Calculations on α-copper(I) gallium oxide with the study of doping limits (r2SCAN, against HSE06's band edges) yield an n-type pinning energy below the CBM of 0.64 eV, an EF − EV at the p-type doping limit of -0.70 eV and a lower of the two doping limits, each measured into the gap from its band edge of -0.70 eV.

Calculations on Ti3VB6 (Amm2) with r²SCAN yield a total magnetic moment per atom of 0.00 μB/atom.

With r²SCAN, we obtain for B3 Ir1 (P-6m2) an optical reflectivity R at 450 nm of 24 %, an optical reflectivity R at 550 nm of 39 %, an optical reflectivity R at 633 nm of 43 % and an optical reflectivity R at 650 nm of 44 %.

Calculations on Li2Sc2USe6 (C2/m) with r²SCAN yield an energy above the ground-state hull of 21 meV per atom, an E_coh of 4.63 eV/atom, a ρ_calc of 5.18 g/cc and a ΔEf with SOC of -1.736 eV/atom.

With r2SCAN+rVV10, we obtain for NbF4 (I4/mmm) (at 300 K) a cubic anharmonicity of the forces at classical thermal amplitudes as a percentage of the harmonic term of 21, a percentage contribution of four-phonon processes to the scattering of heat-carrying phonons of 31 and a 100 × κC/(κP + κC) of 12.

With r²SCAN, we obtain for Ga2 Mg1 O6 Te1 (C2/c) (at 300 K) a κph ∥ a of 7.1 W/(m·K), a b-axis lattice thermal conductivity of 6.0 W/(m·K) and a lattice thermal conductivity κl in the c direction of 8.8 W/(m·K).

With PBEsol+DMFT, we obtain for Al4 Ga1 Rh1 Sc1 (P4/mmm) a long-time d-shell moment in the paramagnet (maximum over sites) of 0.007 μB and a largest unscreened (instantaneous) d-shell local moment of 1.083 μB.

Calculations on Ge1 Mg3 P4 Rb2 (C222) with r2SCAN+rVV10 yield an average electron effective mass of 0.50 mₑ.

Calculations on Ba3V4Ag3 (C2/m) (no spin) with r²SCAN yield a V/N of 27.0 Å³/atom.

With HSEsol, we obtain for the (100) face of Nb2 O8 Ti1 W1 (Cmmm) (6.8 Å film) (remark: doubtful: it includes the strain energy of another functional's geometry) a surface energy γ of 0.95 J m⁻².

With r²SCAN, we obtain for La2Mg3Al (R-3m) a mean La Bader volume of 29.1 Å3, a mean Mg Bader volume of 15.4 Å3 and a mean Al Bader volume of 41.6 Å3.

Calculations on MgAlCrS4 (Imma) with r²SCAN yield an electron occupation of the 3p subshell per aluminum atom of 1.6, an electron occupation of the 3d subshell per chromium atom of 4.6, a mean energy of the filled chromium 3d states measured from the valence band edge of -2.00 eV, an electron occupation of the 3p subshell per sulfur atom of 4.9 and a mean energy of the filled sulfur 3p states measured from the valence band edge of -2.53 eV.

Calculations on CoNbO4 (C2/m) with HSE06 yield a calculated min. direct gap of 3.37 eV and a calculated band gap with SOC of 3.37 eV.

Calculations on glassy Al0.48Hf0.42Si0.05Zr0.05O1.01N0.5 with r2SCAN+rVV10 (remark: a learned potential made the glass) yield a constant-volume specific heat (harmonic approximation, 500 K) of 0.460 J/(g K) and a constant-volume specific heat (harmonic approximation, 600 K) of 0.481 J/(g K).

With DD-r2SCANH, we obtain for barium metatitanate (Amm2) a calculated direct gap Eg,dir of 4.327 eV. When BaTiO3 (tetragonal, P4mm) is measured, the smallest direct gap is 3.05 eV (single crystal, 298 K, from k^2 extrapolation, optical absorption edge).

With r2SCAN+rVV10 shifted to the HSE06 gap, we obtain for RbErS2 (R-3m) (remark: 4f levels left out) a threshold energy for direct absorption of 1 per micrometer of 4.03 eV, a calculated absorption threshold measured from the band-gap energy of 0.80 eV, a threshold energy for direct absorption of 10 per micrometer of 4.07 eV, an α_dir(589 nm) of 0.00 per μm and a theoretical maximum power conversion efficiency of a 0.5 μm thick solar cell from direct absorption of 0.0 %.

With r²SCAN, we obtain for Ag4 Ga5 In2 (Immm) (remark: elastically unstable) an elastic constant C44 of 16.0 GPa, an elastic constant C55 of 1.9 GPa and an elastic constant C66 of -8.8 GPa.

With B3LYP, we obtain for CoP3 (Im-3) a calculated min. direct gap of 0.85 eV.

Calculations on Cu(IO3)2 (P21) with r2SCAN shifted to the HSE06 gap yield a real part of the refractive index for E ∥ b at 589 nm of 1.90, a n (λ = 589 nm, E at 30° to c) of 2.08 and an index of refraction at 589 nm along a principal axis tilted 37° from a of 2.13. Measurements on Cu(IO3)2 (P21) find a refractive index of 1.94 (α, single crystal, at 589 nm, middle principal value).

Calculations on N3 Ta32 (P2/m) with r²SCAN yield a mean Ta Bader volume of 17.6 Å3 and a mean N Bader volume of 10.0 Å3.

Calculations on holes in ordered Ba0.5Sr0.5O2 (C2/m) with HSE06 + SOC yield a Seebeck coefficient at 600 K and a carrier concentration of 1e+18 cm⁻³ of 802 μV/K, a Seebeck coefficient at 600 K and a carrier concentration of 1e+19 cm⁻³ of 604 μV/K, a Seebeck coefficient at 600 K and a carrier concentration of 1e+20 cm⁻³ of 407 μV/K and a Seebeck coefficient at 600 K and a carrier concentration of 1e+21 cm⁻³ of 219 μV/K.

Calculations on S2 Sc2 Te1 (Immm) with rSCAN (remark: doubtful: it includes the strain energy of another functional's geometry) yield a ΔEf of -1.93 eV/atom.

With r2SCAN+rVV10, we obtain for Pm-3m SmRh(110) grown on P4_2/mnm Bi2MgO6(110) a minimum distance across the interface d_min of 2.01 Å and an interface dipole barrier of -3.08 eV.

With r²SCAN, we obtain for Al1 Mg2 O6 V1 (R3) a maximum longitudinal piezoelectric stress coefficient of 3.81 C/m2, a maximum longitudinal piezoelectric strain coefficient of 28.4 pC/N, a maximum piezoelectric strain constant in shear of 54.1 pC/N, a hydrostatic piezoelectric strain coefficient (magnitude) of 14.2 pC/N, a largest longitudinal piezoelectric voltage constant of 96.3 mV m/N and a highest thickness coupling coefficient k_t² of 25.0 %.